Calculated properties

formula & symmetry & theory & remark & result \\
\hline
Co$_{3}$Ge & Pm$\bar{3}$m & DFT-LDA & doubtful & unit cell volume (Z = 1) 41.61 Å³; volume per atom 10.40 Å³ \\
PbCu$_{3}$Te$_{2}$Se$_{2}$ & Fmm2 & SevenNet-l3i5 (machine-learned potential) & - & unit cell volume (32 atoms) 839.4 Å³; volume per atom 26.23 Å³ \\
Pb$_{3}$Nb$_{2}$O$_{8}$ & C2 & r2SCAN meta-GGA & - & cell volume V (Z = 2) 421.9 Å³ \\
ZrNbNO3 & P21 & MACE-MPA-0 (machine-learned potential) & - & unit cell volume (12 atoms) 141.8 Å³; volume per atom 11.82 Å³ \\
Ca$_{3}$Ag$_{2}$Zn & P4/mmm & r2SCAN meta-GGA & - & volume of the conventional unit cell (Z = 1) 149.2 Å³ \\
NbSnS$_{3}$Se & Pm & r2SCAN+D3(BJ) & - & unit cell volume (Z = 1) 137.1 Å³ \\
MgFeB$_{4}$ & Pbam & r2SCAN meta-GGA & - & unit cell volume (24 atoms) 202.8 Å³ \\
LaRh$_{2}$NiB & P4/mmm & HSE06 hybrid DFT & - & unit-cell volume (Z = 1) 73.35 Å³ \\
GdAlF$_{6}$ & R$\bar{3}$ & r2SCAN+rVV10 & - & volume of the unit cell (hexagonal axes) 318.5 Å³; number of atoms in the cell 24 \\
CuMn$_{4}$FeS$_{8}$ & F$\bar{4}$3m & DFT (PBEsol) & - & unit cell volume (56 atoms) 851.5 Å³; volume per atom 15.20 Å³ \\
GdCuPb & P6$_{3}$mc & r2SCAN meta-GGA & - & cell volume V 137.0 Å³; number of formula units Z 2 \\
La$_{5}$Ga$_{2}$ & C2/c & DFT (PBEsol) & - & unit cell volume 808.0 Å³; number of atoms in the cell 28 \\
HfPt$_{2}$SSe$_{5}$ & P3m1 & r2SCAN+D3(BJ) & - & unit cell volume 199.4 Å³; number of atoms in the cell 9 \\
Ba$_{3}$LaBi$_{2}$ & Immm & DFT (PBEsol) & - & unit cell volume 484.4 Å³; number of formula units Z 2 \\
Sc$_{2}$Rh$_{4}$CdAl & P4/mmm & HSE06 hybrid DFT & - & cell volume V 123.8 Å³; number of atoms in the cell 8 \\
CdAs & Fm$\bar{3}$m & r2SCAN meta-GGA & - & conventional cell volume (Z = 4) 176.3 Å³ \\
Sr2AuN & R3m, rhombohedral & PET-MAD-S 1.6 (machine-learned potential) & - & volume of the conventional unit cell (hexagonal axes) 288.7 Å³; number of atoms in the cell 12 \\
ZnHfO$_{2}$F$_{2}$ & P2/c & r2SCAN+rVV10 & - & cell volume (Z = 2) 144.0 Å³ \\
ethanedinitrile & Pbca & PET-OMat-S+D3(BJ) (machine-learned potential) & - & cell volume V (Z = 4) 286.1 Å³; volume per atom 17.88 Å³ \\
NaAgF2 & R-3m & r2SCAN meta-GGA & - & conventional cell volume (hexagonal axes) 179.5 Å³; number of formula units Z 3 \\
tungsten mononitride & P6$_{3}$mc & SevenNet-0 (machine-learned potential) & - & volume of the unit cell (4 atoms) 47.78 Å³; volume per atom 11.95 Å³ \\
CuAu-ordered GaAlAs$_{2}$ & - & r2SCAN meta-GGA & - & cell volume 91.28 Å³; number of atoms in the cell 4 \\
Zr2Nb2AlGa & P4mm & DFT (PBEsol) & - & volume of the conventional unit cell 112.2 Å³; number of formula units Z 1 \\
Mg$_{2}$Ni$_{4}$Ga$_{3}$ & Cmce & r2SCAN meta-GGA & - & unit cell volume (Z = 4) 499.0 Å³ \\
CaHg$_{2}$ZnTe$_{4}$ & I$\bar{4}$2m & r2SCAN+rVV10 & - & conventional cell volume (Z = 2) 559.2 Å³ \\
Ba$_{4}$Ag$_{3}$Ge$_{20}$ & Pm$\bar{3}$n & revPBE & - & unit cell volume 1365 Å³; number of formula units Z 2 \\
rock salt NaCl & Fm$\bar{3}$m & SevenNet-0+D3(BJ) (machine-learned potential) & - & volume of the conventional unit cell (Z = 4) 173.7 Å³ \\
Ta$_{2}$Hf$_{5}$ & I4/mmm & r2SCAN meta-GGA & - & conventional cell volume 296.6 Å³; number of formula units Z 2; volume per atom 21.19 Å³ \\
Si$_{2}$SnGe & P2$_{1}$/m & GFN1-xTB (tight binding) & - & conventional cell volume 398.2 Å³; number of formula units Z 4; volume per atom 24.89 Å³ \\
Rh$_{5}$Pt$_{3}$ & P4/mmm & PET-OMAD-S (machine-learned potential) & - & unit-cell volume (Z = 1) 112.2 Å³ \\
CsFe$_{2}$Ni$_{4}$Se$_{2}$ & P4/mmm & DFT (PBE) & - & conventional cell volume 156.1 Å³; number of formula units Z 1; volume per atom 17.34 Å³ \\
GaGeAs & R-3m & MACE-MPA-0 (machine-learned potential) & - & unit-cell volume (hexagonal axes, 18 atoms) 430.3 Å³; volume per atom 23.91 Å³ \\